Computed values

Formula  Symmetry  System  Method  Theoretical band gap [eV]  lab value
ordered Ba0.5Ca0.5ZrO3  Cmmm  -  DFT (r2SCAN)  3.7  -
Rb3SiTe3  C2/m  -  hybrid DFT (HSE06)  2.6  -
Zr2TiIn2  C2/m  -  DFT (r2SCAN)  0.0  -
Cs2PoBr6  Fm-3m  -  rMS-RPBEl  3.1  -
Ca3YLu2Rh6  Cmmm  -  hybrid DFT (HSE06)  0.0  -
wurtzite aluminum arsenide  P6_3mc  +2.4% uniaxial deformation along [0001]  RS-DDH  2.1  unstrained AlAs (zincblende, F-43m): band gap 2.13 eV (300 K, indirect)
Al4GeO8  C2/m  -  hybrid DFT (HSE06)  6.0  -
Ca0.257Ba0.743F2  Fm-3m  chemically disordered alloy  hybrid DFT (HSE06)  8.4  -